{"compound": "Co", "space_group": "Fm-3m", "system": "(111) surface, 6.0 Å film", "method": "PBEsol+DMFT", "Sommerfeld coefficient γ [mJ/(mol K²)]": 15.93}
{"compound": "Pd5InSn", "space_group": "No. 123", "method": "DFT-r2SCAN", "E_above_hull [meV per atom]": 43, "crystal binding energy relative to isolated atoms [eV/atom]": 4.22, "DOS(E_F) [per eV per atom]": 0.26, "bare linear specific-heat coefficient γ_b [mJ/(mol K²)]": 4.27, "crystallographic density D_x [g/cm3]": 10.5, "formation energy with SOC [eV/atom]": -0.481}